Simulation summary

crystal  space group  theory  result
InAlTe$_3$  #9  rMS-RPBEl  unit cell volume (Z = 4) 735.5 Å³
Rb2NaHgF6  I4/m  GGA-PBEsol  volume of the unit cell 339.8 Å³; number of formula units Z 2
CsO4Br  I41/amd  sX-LDA  conventional cell volume 436.2 Å³; number of atoms in the cell 24
CuPt-ordered In$_{0.5}$Ga$_{0.5}$Sb  -  PBE+D3(BJ)  unit-cell volume (hexagonal axes) 388.0 Å³; number of atoms in the cell 12
B2 FeRh  -  GGA-PBEsol  unit cell volume (2 atoms) 26.04 Å³
LaAl$_3$  #221  GGA-PBEsol  unit cell volume 85.46 Å³; number of atoms in the cell 4
Tl2TiCl5F  I4mm  r2SCAN+rVV10  volume of the conventional unit cell 442.8 Å³; number of atoms in the cell 18
BaRh$_3$Pb$_2$  #191  r²SCAN  unit cell volume 133.4 Å³; number of atoms in the cell 6
Ag$_3$In  #187  revPBE  volume of the unit cell (Z = 1) 81.68 Å³
Nb$_2$CSe$_2$  #164  rVV10  unit cell volume 89.22 Å³; number of formula units Z 1; volume per atom 17.84 Å³
Mg$_2$BeCd$_3$S$_6$  #156  PET-OMat-S (machine-learned potential)  conventional cell volume (Z = 1) 278.2 Å³
wurtzite ZnTe  -  RPBE  conventional cell volume 122.0 Å³; number of atoms in the cell 4